Calculated properties

Calculations on Cu2 S2 Se2 Si1 Zn1 (space group Fmm2, orthorhombic) with DFT-HSE06 yield a unit cell volume of 634.6 Å³ and a number of atoms in the cell of 32. Calculations on Mg1 Pd1 (space group P4/mmm, tetragonal) with AM05 (remark: doubtful: it relaxed to a cell whose proportions differ from the given one's by over 8%) yield a unit cell volume (2 atoms) of 31.31 Å³. With DFT-r2SCAN, we obtain for CsRb2HgH5 (space group I4/mcm) a unit cell volume of 805.0 Å³, a number of formula units Z of 4 and a volume per atom of 22.36 Å³. Calculations on F6 Li1 Nb1 (space group Fm-3m, cubic) with DFT-PBEsol yield a unit cell volume of 480.6 Å³ and a number of formula units Z of 4.